Calculated properties

RbBiSi2O6 [C2]
functional: DFT-r2SCAN
magnetic moment: 0.00 μB/formula unit

BeP2 [I41/amd, tetragonal]
functional: DFT-r2SCAN
magnetic moment: 0.00 μB/formula unit

Pt3Tm5 [P63/mcm, hexagonal]
functional: DFT-r2SCAN
remark: 4f moments left out
magnetic moment: 0.00 μB/formula unit

Br2CdCsNO3 [P63/mmc, hexagonal]
functional: r2SCAN+rVV10
magnetic moment: 0.00 μB/formula unit